## AlGaIn2Se6 in P-6m2
MACE-MPA-0+D3(BJ) (machine-learned potential) results
volume of the unit cell: 243.6 Å³
number of atoms in the cell: 10

## Al4NiPtRu2 in P4mm
DFT (PBEsol) results
volume of the unit cell (8 atoms): 104.7 Å³

## MgO6V2 in P-31m
hybrid DFT (HSE06) results
volume of the unit cell: 90.82 Å³
number of formula units Z: 1

## NiTe2Zr6 in P-62m
SevenNet-l3i5 (machine-learned potential) results
volume of the unit cell (Z = 1): 192.7 Å³

## wurtzite InAs in P63mc
SevenNet-l3i5 (machine-learned potential) results
volume of the unit cell: 118.2 Å³
number of formula units Z: 2
volume per atom: 29.55 Å³

## zinc-blende AsB
DFT (PBE) results
volume of the unit cell (Z = 4): 111.6 Å³

## Ag2La in P6/mmm
DFT (r2SCAN) results
volume of the unit cell (3 atoms): 74.41 Å³
volume per atom: 24.80 Å³

## Mg4PbS5 in I4/mmm
DFT-LDA results
volume of the unit cell: 381.4 Å³
number of atoms in the cell: 20

## BLiNi in P6222
DFT (r2SCAN) results
volume of the unit cell: 174.6 Å³
number of formula units Z: 6

## rock-salt SrTe in Fm-3m
DFT (PBEsol) results
volume of the unit cell: 289.5 Å³
number of atoms in the cell: 8
volume per atom: 36.19 Å³

## AsCu2La2O2Te in P4mm
DFT (r2SCAN) results
volume of the unit cell (8 atoms): 155.5 Å³
volume per atom: 19.44 Å³

## Bi3Ge2ScSe4Te4 in Pmm2
DFT (PBE) results
volume of the unit cell: 436.7 Å³
number of atoms in the cell: 14

## In5Ni2Zr in I4/mmm
MACE-MPA-0 (machine-learned potential) results
volume of the unit cell: 308.2 Å³
number of atoms in the cell: 16

## TaN in P-62m
DFT (r2SCAN) results
volume of the unit cell: 68.48 Å³
number of atoms in the cell: 6

## BiOS2Sb in Ima2
vdW-DF3-opt1 results
volume of the unit cell: 419.5 Å³
number of formula units Z: 4
volume per atom: 20.97 Å³

## CHf2N4 in P-3m1
DFT (r2SCAN) results
volume of the unit cell (7 atoms): 85.89 Å³

## orthorhombic LaO3Y
DFT (r2SCAN) results
volume of the unit cell: 305.6 Å³
number of formula units Z: 4
volume per atom: 15.28 Å³

## Cd4S2SeTe in P3m1
DFT (PBEsol) results
volume of the unit cell: 222.9 Å³
number of atoms in the cell: 8

## Bi2CoO6 in P321
r2SCAN+U results
volume of the unit cell (27 atoms): 331.8 Å³
volume per atom: 12.29 Å³

## Al5Ni2V in I4/mmm
DFT (r2SCAN) results
volume of the unit cell (16 atoms): 211.4 Å³

## AgCuNiSn in F-43m
DFT (PBE) results
volume of the unit cell: 246.4 Å³
number of formula units Z: 4

## Cr7Nb6 in R-3m
DFT (PBEsol) results
volume of the unit cell (hexagonal axes, 39 atoms): 559.3 Å³

## rutile SnO2 in P42/mnm
WC results
volume of the unit cell: 75.51 Å³
number of formula units Z: 2
volume per atom: 12.58 Å³

## NbW2 in Fmmm
rev-vdW-DF2 results
volume of the unit cell: 198.1 Å³
number of formula units Z: 4
volume per atom: 16.51 Å³

## In5LaRu in P4/mmm
MS1 results
volume of the unit cell (7 atoms): 167.3 Å³
volume per atom: 23.89 Å³

## zircon-type O4PSc
optB88-vdW results
volume of the unit cell: 255.0 Å³
number of atoms in the cell: 24

## Au3La2PtZn4 in P-4m2
DFT (r2SCAN) results
volume of the unit cell: 204.0 Å³
number of formula units Z: 1

## BiPbZr6 in F4132
DFT (r2SCAN) results
volume of the unit cell (Z = 8): 1471 Å³
volume per atom: 22.98 Å³

## BeCdSeTe3Zn2 in Cm
DFT (r2SCAN) results
volume of the unit cell (Z = 2): 433.0 Å³

## BaPd5Si2 in Immm
DFT (r2SCAN) results
volume of the unit cell (16 atoms): 288.8 Å³
volume per atom: 18.05 Å³

## Cu2HgSe3SnTe in Cm
DFT (PBEsol) results
volume of the unit cell (Z = 2): 406.5 Å³
volume per atom: 25.41 Å³

## O8Si3Sn in P3
PET-OMAD-S (machine-learned potential) results
volume of the unit cell: 210.9 Å³
number of formula units Z: 1
volume per atom: 17.58 Å³